DFT results

Within r2SCAN, Cs3Ba(AsO4)2 [C2/m] is found to have an other spins edge below the valence band top of 0.08 eV and an other spins edge above the conduction band bottom of 3.54 eV. La2Pt4ZnGa3 [P-4m2] was studied in r2SCAN, where its interband ε2 (0.5 eV) equals 77, its interband ε2 (0.75 eV) equals 53, its interband ε2 (1 eV) equals 35, its interband ε2 (1.25 eV) equals 25, its interband ε2 (1.5 eV) equals 19 and its interband ε2 (2 eV) equals 13. Within r²SCAN+rVV10, NbP(001) on Pd(111) is found to have a shortest distance across of 2.55 Å. double perovskite Sr2YTaO6 was studied in r2SCAN, where its percent change of axes for 1 percent of volume (a) equals 0.32, its percent change of axes for 1 percent of volume (b) equals 0.33 and its percent change of axes for 1 percent of volume (c) equals 0.33. The point defect V(As)^{0} in Zr3Ni4Sb2As2 [Fmm2] (33 atoms/cell) was studied in r²SCAN+rVV10, where its largest spin moment on one atom equals 0.121 μB. Within r2SCAN, EuPdCuP2 [I-4m2] is found to have an absorption of a small sphere in water (400 to 700 nm) of 15 μm²/μm³ and an absorption of a small sphere in water (700 to 1350 nm) of 8.7 μm²/μm³. CuAuSn [I4/mmm] (biaxially strained by +0.5% in the (001) plane) was studied in r2SCAN, where its density of states within about 0.2 eV of the Fermi level equals 0.284 states/eV per atom, its energy relative to the unstrained cell equals 0.290 meV/atom and its mean in-plane stress, positive in tension equals 0.453 GPa. Within r2SCAN, Ti2Pd3NiGe3 [Amm2] (biaxially strained by -1.5% in the (001) plane) is found to have a calculated band gap of 0.00 eV. ZrTaAl4 [F-43m] was studied in PBEsol, where its lowest optical phonon at the zone centre (negative if imaginary) equals 120.4 cm⁻¹, its electron-phonon coupling constant λ equals 0.314 and its electrons' mean free path at 300 K equals 8.110 nm. Within r2SCAN, La4TiO4Se4 [C2/m] is found to have a hole mass (at 8° from the normal to the bc plane) of 0.61 m_e, a hole mass (along b) of 5.5 m_e and a hole mass (at 8° from c) of 5.7 m_e. BaCaAg10 [P6/mmm] was studied in PBEsol, where its density equals 8.32 g/cm³, its energy above competing phases equals 9 meV/atom and its states at Fermi level equals 0.47 per eV per atom. LiZnAs [P63mc] was studied in HSE06 (remark: doubtful: it includes the strain energy of another functional's geometry), where its energy of formation equals -0.59 eV/atom.